DFT results

Ti2Cu4Ni2B (I4/mmm), on the lattice of Ti2Rh4Ni2B
functional: DFT (PBEsol)
electronic DOS in a window of about ±0.2 eV centered on the Fermi energy: 1.239 states/eV per atom
spin polarisation in the vicinity of the Fermi level: 15.32 %
maximum local spin moment: 0.556 μ_B

AgZnGaTe3 (silver zinc gallium telluride) (C2221, no. 20), temperature: 300
functional: r2SCAN meta-GGA
c-axis lattice thermal conductivity at 300 K from the Boltzmann transport equation with r2SCAN: 3.19 W/m-K